[r2SCAN] PdRbCsSe2 (C2/m), C2/m order with 43% unlike pairs: energy measured from that of the C2/m ordering with an unlike-pair fraction of 71% = -3.402 meV/atom